orthorhombic WMoRhCu (#47); hybrid DFT (HSE06); cell volume V (4 atoms): 56.12 Å³; volume per atom: 14.03 Å³